When V5Cr4Fe intermetallic in P4/mmm is calculated with r²SCAN, the compression modulus is 135 GPa.
When BaGa2Si2 in Cmcm is calculated with r²SCAN, the electronic DOS at the Fermi energy is 0.14 per eV per atom.
We ran r²SCAN on IrPd2In4 intermetallic in I4/mmm and found that its electronic DOS at the Fermi energy is 0.58 per eV per atom.
We ran r²SCAN on RbHCl2 in I4/mcm and found that its compression modulus is 15 GPa.
We ran r²SCAN on RbIr2F11 in Ibam and found that its net magnetic moment μ is 0.0 μB per atom.
We ran r²SCAN on ScCuAu intermetallic in I4mm and found that its n(Sc 3d) per atom summed over filled states is 2.0, its occupied Sc 3d band centre relative to EF is -2.41 eV, its n(Cu 3d) per atom summed over filled states is 9.7, its occupied Cu 3d band centre relative to EF is -2.97 eV, its n(Au 5d) per atom summed over filled states is 9.6 and its occupied Au 5d band centre relative to EF is -5.25 eV.
When the strontium silver gallium germanide SrAg2GaGe in Imm2 (at the lattice parameters of SrZn2GaGe) is calculated with r²SCAN-L, the electronic density of states near the Fermi level (within about 0.2 eV) is 0.359 states/eV per atom.
When Si2Se in Cmcm (T/K = 600) is calculated with r²SCAN+rVV10, the cubic-to-harmonic force ratio in percent at classical thermal displacements is 22, the percentage share of four-phonon interactions in the scattering of heat-conducting phonons is 21 and the tunnelling contribution as a percentage of thermal conductivity is 1.